According to r2SCAN + SOC, L12 LuAl3 [Pm-3m, No. 221] (remark: The undoped crystal's own electrons and holes change the coefficient by 10 μV/K or more up to 10²¹ per cm³ at 300 K, up to 10²¹ at 600 K and up to 10²¹ at 900 K, and the second set's often at heavier doping and lower temperature too. Those values, of which some even have their sign reversed, hang on the overlap, and on giving electrons and holes the same relaxation time. r2SCAN can close a real gap. HSE06 gives these bands no gap) has a ratio of electrical conductivity to relaxation time at room temperature without doping of 780 ×10¹⁸ per Ω m s, a ratio of electrical conductivity to relaxation time at 600 K without doping of 780 ×10¹⁸ per Ω m s and a ratio of electrical conductivity to relaxation time at 900 K without doping of 780 ×10¹⁸ per Ω m s.
At the DFT-r2SCAN level, Sr3CrN3 [P6_3/m, No. 176] shows a vibrational free energy at 50 K of 53 meV per atom, a vibrational free energy at 100 K of 50 meV per atom, a vibrational free energy at 200 K of 36 meV per atom, a vibrational free energy at 298 K of 13 meV per atom, a vibrational free energy at 600 K of -98 meV per atom and a vibrational free energy at 1000 K of -300 meV per atom.
According to r2SCAN+rVV10, cubic CeO2(110) grown on tetragonal CuInS2(110) has an interface separation energy of 1.32 J/m², a minimum interfacial distance of 1.95 Å and an interface dipole (ID) of -1.74 eV.
According to DFT-r2SCAN, YIr2 on a BP(001) substrate has an interfacial energy of 1.19 J/m².
At the DFT-r2SCAN level, PmGaTeO6 [P-31c] shows a V/N of 12.9 A^3/atom.
At the DFT-r2SCAN level, theta-Fe4Al13 [C2/m] shows a d(log moment)/d(log volume) of 6.38 and a bulk modulus B of 127 GPa.
According to DFT-r2SCAN, YbCd [Pm-3m, No. 221] has a volumetric expansion from zero-point vibrations relative to the static lattice of 0.31 % of volume, a mean atomic volume V_at (T = 300 K) of 26.63 A^3/atom, a crystal density (300 K) of 8.90 g/cm^3, a static bulk modulus of 44 GPa, a 0 K bulk modulus of 43 GPa and a 300 K bulk modulus of 41 GPa.
According to DFT-r2SCAN, KZnPuO5 [C2/c, No. 15] has a magnetic moment of 0.00 Bohr magnetons per atom.